r2SCAN with spin–orbit coupling run on BiNbO4 [P-1], electrons finished: S (300 K, doping 1e+18 cm⁻³) = -705 μV K⁻¹, S (300 K, doping 1e+19 cm⁻³) = -507 μV K⁻¹, S (300 K, doping 1e+20 cm⁻³) = -311 μV K⁻¹, S (300 K, doping 1e+21 cm⁻³) = -125 μV K⁻¹